DFT results

crystal  space group  system  functional  result
ZnMo2O7  P2_1, #4  Co replacing Zn (Co_Zn), in the growth environment that most promotes this defect  r2SCAN with HSE06 band edges  formation energy at the VBM for charge state +3 -2.53 eV; formation energy at the VBM for charge state +2 -2.48 eV; formation energy at the VBM for charge state +1 -1.80 eV; formation energy at the VBM for charge state -1 4.25 eV
rubidium hexachloroplatinate (Rb2PtCl6)  Fm-3m, #225  Nd replacing Pt (Nd_Pt), in the growth environment that most promotes this defect  r2SCAN+rVV10 with HSE06 band edges  formation energy at the VBM for charge state +1 2.48 eV; formation energy at the VBM for charge state 0 2.51 eV; formation energy at the VBM for charge state -1 3.61 eV
zinc-blende CdTe  F-43m  Te on Cd's site, in the growth that favours it most  r2SCAN+rVV10 with HSE06 band edges  formation energy at the VBM for charge state +2 0.82 eV; formation energy at the VBM for charge state +1 0.97 eV; formation energy at the VBM for charge state 0 1.46 eV; formation energy at the VBM for charge state -1 2.77 eV; formation energy at the VBM for charge state -2 4.10 eV
CdZnTe2  P3m1  Li on Zn's site, in the growth that favours it most  r2SCAN+rVV10 with HSE06 band edges  formation energy at the VBM for charge state 0 0.59 eV; formation energy at the VBM for charge state -1 0.67 eV